[r2SCAN] Ag2CuPO4 [P1] (remark: signs depend on the cell's orientation): Pockels coefficient (r41) = 0.57 pm/V, Pockels coefficient (r53) = 0.42 pm/V, Pockels coefficient (r23) = -0.33 pm/V, Pockels coefficient (r31) = 0.31 pm/V, Pockels coefficient (r52) = -0.13 pm/V, Pockels coefficient (r42) = -0.01 pm/V
[GW (G₀W₀@PBEsol)] GaBrF [P-1]: calculated band gap = 4.45 eV
[r2SCAN] Ba4Cu3Si20 clathrate (remark: metallic, and in good metals electrons carry most of the heat): bulk over shear modulus = 1.81, longitudinal sound speed = 5.97 km/s, transverse sound speed = 3.37 km/s, mean sound speed = 3.74 km/s, Debye temperature = 408 K, minimum lattice thermal conductivity = 0.95 W/(m K); vs measured: Debye temperature 300 K (type-I clathrate, electrical resistivity)
[r2SCAN] PaON [F-43m]: volume = 13.1 Å³/atom
[r2SCAN+rVV10] ZnAl2TeSe3 [P1]: elastic constant (C44) = 37.5 GPa, elastic constant (C55) = 37.4 GPa, elastic constant (C66) = 36.0 GPa, elastic constant (C14) = 0.6 GPa, elastic constant (C15) = -4.1 GPa, elastic constant (C16) = 3.3 GPa
[r2SCAN] MgCd4Te5 [I-4]: bulk modulus = 40 GPa
[PET-OMat-S (machine-learned potential)] Ba2Rh2Zn [R-3m], -0.8% biaxial strain in the (0001) plane (remark: without LO-TO splitting): highest zone-center phonon frequency = 209 cm-1
[MACE-MPA-0 (machine-learned potential)] Mg2Hg2ZnTe5 [I-4m2]: lowest optical phonon at the zone centre (negative if imaginary) = 23.98 cm⁻¹
[r2SCAN] CaTaVIr2 [I-4m2]: resistivity times mean free path along worst axis = 18.9 ×10⁻¹⁶ Ω m²
[r2SCAN+D3(BJ)] 2H-CuAlO2 [P63/mmc], +2.4% uniaxial strain along [11-20], other dimensions held: mean electron effective mass = 0.70 m_e
[r2SCAN with HSE06 band edges] Bi2Mo3O12 [P21/c], O vacancy, site 4e at 0.3 0.03 0.91 (remark: further charges may be stable): zero phonon line (hole capture at charge +1) = 2.13 eV, relaxation energy (hole capture at charge +1) = 0.87 eV, mean phonon energy (hole capture at charge +1) = 77 meV, lower bound on the Huang Rhys factor (hole capture at charge +1) = 11.3, classical barrier to nonradiative capture (hole capture at charge +1) = 0.46 eV, emission peak if radiative (hole capture at charge +1) = 1.26 eV
[PET-OMat-S (machine-learned potential)] IrCoCuAl [F-43m]: shear modulus (Hill average) = 65.49 GPa, Young's modulus (Hill average) = 176.0 GPa, elastic constant C11 = 219.2 GPa, elastic constant C12 = 172.5 GPa, elastic constant C44 = 126.6 GPa, Poisson's ratio (Hill average) = 0.344
[r2SCAN] SrRh2Sb2 [I4/mmm]: sizes of spin moments (with spin-orbit coupling, Rh) = 0.34 μB, net spin moment (with spin-orbit coupling) = 0.81 μB per formula unit
[r2SCAN] ScHfSi4 [Amm2]: resistivity times mean free path along worst axis = 35.7 ×10⁻¹⁶ Ω m²
[r2SCAN+rVV10] PdBr4Cl [P-1]: formation energy = -0.21 eV/atom
[r2SCAN+U] Sr2TmMoO6 [C2/m]: nearest neighbours (Mo–O) = 1.91 Å, nearest neighbours (Tm–O) = 2.18 Å, nearest neighbours (Sr–O) = 2.54 Å